- Cu$_2$TlBSe$_4$ in Ama2, orthorhombic: PET-OMat-S (machine-learned potential) volume of the conventional unit cell (Z = 4) 693.4 Å³, volume per atom 21.67 Å³
- Ca3BN3 in P4/mmm: PET-MAD-S 1.6 (machine-learned potential) volume of the conventional unit cell (Z = 1) 102.2 Å³, volume per atom 14.59 Å³
- intermetallic K$_3$Au$_5$Tl in Imma, orthorhombic: DFT (PBE) volume of the conventional unit cell (Z = 4) 991.8 Å³
- intermetallic Mg$_2$CuGa$_6$ in C2/m, monoclinic: DFT (r2SCAN) volume of the conventional unit cell (18 atoms) 312.5 Å³, volume per atom 17.36 Å³
- ordered Na$_{0.5}$Li$_{0.5}$MgF$_3$ in R3, rhombohedral: DFT (r2SCAN) volume of the conventional unit cell (hexagonal axes, 30 atoms) 322.5 Å³
- ordered Cs$_{0.5}$Rb$_{0.5}$MnBr$_3$ in P-6m2, hexagonal: SOGGA (remark: not the ground state) volume of the conventional unit cell (10 atoms) 305.6 Å³
- Ba$_2$NF in I4$_1$/amd, tetragonal: DFT (r2SCAN) volume of the conventional unit cell 370.6 Å³, number of atoms in the cell 16
- intermetallic YCu$_2$AlGa in Fmm2, orthorhombic: DFT (r2SCAN) volume of the conventional unit cell (20 atoms) 341.8 Å³, volume per atom 17.09 Å³
- chinleite-(Nd) (NaNd(SO$_4$)$_2$·H$_2$O): DFT (r2SCAN) volume of the conventional unit cell (Z = 3) 542.7 Å³
- HgZnGeTe$_4$ in I-4, tetragonal: r²SCAN+rVV10 volume of the conventional unit cell (Z = 2) 449.4 Å³
- CuSnF$_6$ (copper tin fluoride) in P-1, triclinic: r²SCAN+U volume of the conventional unit cell (Z = 1) 104.4 Å³
- BAl2As2Sb in I-4m2: PET-OMAD-S+D3(BJ) (machine-learned potential) volume of the conventional unit cell 249.2 Å³, number of formula units Z 2
- Cu$_3$TeS$_3$Cl in R3m, rhombohedral: DFT (PBE) volume of the conventional unit cell (hexagonal axes, 24 atoms) 497.0 Å³, volume per atom 20.71 Å³
- rock salt PbTe in Fm-3m, cubic: hybrid DFT (HSE06) volume of the conventional unit cell 276.9 Å³, number of atoms in the cell 8
- HoFeO3 in Pnma: DFT (r2SCAN) volume of the conventional unit cell 221.4 Å³, number of atoms in the cell 20
- Y$_4$Sc$_2$WO$_{12}$ (yttrium scandium tungsten oxide) in P1, triclinic: DFT (PBEsol) volume of the conventional unit cell 239.8 Å³, number of formula units Z 1, volume per atom 12.62 Å³
- P2S8 in Cc: r²SCAN+D4 volume of the conventional unit cell 976.0 Å³, number of formula units Z 4, volume per atom 24.40 Å³
- WSTe in F-43m: DFT (PBEsol) volume of the conventional unit cell (Z = 16) 1048 Å³, volume per atom 21.84 Å³
- YGa$_2$N$_3$ (yttrium gallium nitride) in Immm, orthorhombic: PET-OMAD-S (machine-learned potential) volume of the conventional unit cell (Z = 2) 134.2 Å³
- intermetallic Co$_4$Be$_{17}$Al$_3$ in P-4m2, tetragonal: DFT (r2SCAN) volume of the conventional unit cell 205.2 Å³, number of formula units Z 1
- Ca3Cu3AsP2 in P63/mmc: r²SCAN+rVV10 volume of the conventional unit cell (Z = 2) 334.8 Å³
- MAX-phase V$_2$CGe: DFT (r2SCAN) volume of the conventional unit cell (Z = 2) 93.86 Å³
- Sr$_2$LaIn$_2$Sb$_4$ (strontium lanthanum indium antimonide) in C2/m, monoclinic: r²SCAN+rVV10 volume of the conventional unit cell (18 atoms) 586.8 Å³
- InAlAs2 in Pmn21: DFT (PBE) volume of the conventional unit cell 210.3 Å³, number of formula units Z 2, volume per atom 26.29 Å³